Calculated properties

Within PET-OMat-S+D3(BJ) (machine-learned potential), Al₃P₂As (space group Imm2) is found to have a conventional cell volume of 252.5 Å³, a number of atoms in the cell of 12 and a volume per atom of 21.04 Å³.
Within DFT (r2SCAN), NaZr₂V₃O₁₂ (space group R3̄c) is found to have a cell volume V (hexagonal axes, 108 atoms) of 1746 Å³.
YCoSn (space group Pnma) was studied in r2SCAN+rVV10, where its unit cell volume (12 atoms) equals 249.2 Å³.
Within DFT (r2SCAN), Y₁₆Zr₁₅SiO₅₆ (space group R3̄m) is found to have a volume of the conventional unit cell (hexagonal axes) of 3419 Å³, a number of atoms in the cell of 264 and a volume per atom of 12.95 Å³.
MoIr2Cu (space group I4/mmm) was studied in r2SCAN-L, where its unit cell volume equals 113.5 Å³, its number of formula units Z equals 2 and its volume per atom equals 14.18 Å³.
Within DFT-PBEsol, ordered K₀.₅Li₀.₅TaO₃ (space group R32) is found to have a cell volume (hexagonal axes) of 360.0 Å³ and a number of atoms in the cell of 30.
CoTi₂ (space group Fm3̄m) was studied in EAM (force field), where its unit cell volume equals 213.8 Å³ and its number of formula units Z equals 4.
Within DFT (r2SCAN), LiGe₃SbTe₅ (space group R3m) is found to have a volume of the conventional unit cell (hexagonal axes, 30 atoms) of 845.1 Å³ and a volume per atom of 28.17 Å³.